| Crystal | Symmetry | Theory | Remark | Result |
|---|---|---|---|---|
| SrLuFe2O5 | P4/mmm, #123 | N12 | doubtful | unit cell volume (9 atoms) 100.6 Å³ |
| Cu2ZnGaTe4 | I-4, #82 | SevenNet-l3i5 (machine-learned potential) | - | unit cell volume 446.7 Å³; number of formula units Z 2; volume per atom 27.92 Å³ |
| Zr2TaSe4Te2 | P3m1 | r2SCAN+D3(BJ) | - | unit cell volume 233.8 Å³; number of formula units Z 1 |
| Pt3Si | I4/mcm, #140 | optPBE-vdW | - | unit cell volume 244.8 Å³; number of formula units Z 4 |